We ran r2SCAN on Ni2Sc7Te2 (space group Imm2) (remark: the magnetic order is undecided) and found that its total spin moment is 0.69 μB per formula unit.